{"formula": "bilayer with InSe on top of BiITe", "xc": "HSE06 with r2SCAN's spin-orbit shift", "calculated E_g(InSe) [eV]": 2.39}